First-principles data

crystal	symmetry	functional	result
rhombohedral Ga₄InP₃As₂	No. 160	PBEsol	elastic tensor component C13 36.92 GPa; elastic tensor component C33 152.4 GPa; elastic tensor component C44 37.85 GPa; ν (Hill average) 0.255; Vickers hardness (empirical model) 6.532 GPa; polycrystalline P-wave velocity 5.249 km/s
tetragonal Zn₂AuMg	No. 123	PBEsol	elastic tensor component C13 76.27 GPa; elastic tensor component C33 123.2 GPa; elastic tensor component C44 31.57 GPa; isotropically averaged Drude plasma energy 8.939 eV; in-plane Drude plasma frequency 9.048 eV; c-axis unscreened plasma energy 8.716 eV
YGa6AlN8	P-42m	PBEsol	elastic tensor component C13 142.2 GPa; elastic tensor component C33 238.6 GPa; elastic tensor component C44 94.04 GPa; ν (Hill average) 0.311; polycrystalline P-wave velocity 7.007 km/s; aggregate shear-wave velocity VS 3.669 km/s
trigonal GaCsSbH	No. 156	PBEsol	elastic tensor component C13 14.36 GPa; elastic tensor component C33 33.67 GPa; elastic tensor component C44 16.66 GPa; ν (Hill average) 0.245; polycrystalline P-wave velocity 3.188 km/s; aggregate shear-wave velocity VS 1.853 km/s
cubic Cu₃Ti	No. 225	HSE12s	elastic tensor component C13 129.9 GPa; elastic tensor component C33 139.7 GPa; elastic tensor component C44 76.76 GPa; ν (Hill average) 0.393
K2CdSnBr6	R3	PBEsol	elastic tensor component C13 19.68 GPa; elastic tensor component C33 24.70 GPa; elastic tensor component C44 8.24 GPa; ν (Hill average) 0.373; polycrystalline P-wave velocity 2.906 km/s; aggregate shear-wave velocity VS 1.309 km/s
tetragonal FeMn₂Nb₃	No. 123	r2SCAN	elastic tensor component C13 139.6 GPa; elastic tensor component C33 334.6 GPa; elastic tensor component C44 72.98 GPa; max. atomic spin moment ms 1.788 μ_B; ν (Hill average) 0.322; polycrystalline P-wave velocity 6.172 km/s
hexagonal Al₂AgTi	No. 187	r2SCAN	elastic tensor component C13 68.61 GPa; elastic tensor component C33 232.7 GPa; elastic tensor component C44 71.75 GPa; ν (Hill average) 0.257; polycrystalline P-wave velocity 6.181 km/s; aggregate shear-wave velocity VS 3.535 km/s
trigonal Li₂TeI₆	No. 162	rVV10	elastic tensor component C13 8.07 GPa; elastic tensor component C33 24.44 GPa; elastic tensor component C44 4.75 GPa; ν (Hill average) 0.288
trigonal Zn₂SeTe	No. 156	PBEsol	elastic tensor component C13 33.06 GPa; elastic tensor component C33 111.3 GPa; elastic tensor component C44 20.65 GPa; ν (Hill average) 0.308; polycrystalline P-wave velocity 4.026 km/s; aggregate shear-wave velocity VS 2.121 km/s
tetragonal AgCoTi₄	No. 123	PBEsol	elastic tensor component C13 113.0 GPa; elastic tensor component C33 180.4 GPa; elastic tensor component C44 81.32 GPa; max. atomic spin moment ms 0.475 μ_B; ν (Hill average) 0.305; polycrystalline P-wave velocity 5.863 km/s
rhombohedral MgB₂GeO₆	No. 148	PBEsol	elastic tensor component C13 69.81 GPa; elastic tensor component C33 216.6 GPa; elastic tensor component C44 69.45 GPa; ν (Hill average) 0.242; polycrystalline P-wave velocity 8.422 km/s; aggregate shear-wave velocity VS 4.910 km/s
tetragonal Al₂Ga₂In₃Sb₇	No. 119	HISS	elastic tensor component C13 39.79 GPa; elastic tensor component C33 85.36 GPa; elastic tensor component C44 40.30 GPa; ν (Hill average) 0.256; Vickers hardness (empirical model) 4.829 GPa; polycrystalline P-wave velocity 4.281 km/s